Simulation summary

formula  symmetry  method  result  lab value
SnO2  No. 72  HSE06  calculated direct band gap 3.222 eV  SnO2 (rutile, P42/mnm): band gap = 3.7 eV (0 K)
Li3Ta2BiO9  No. 164  r²SCAN  cell volume per atom 12.7 Å3/atom  -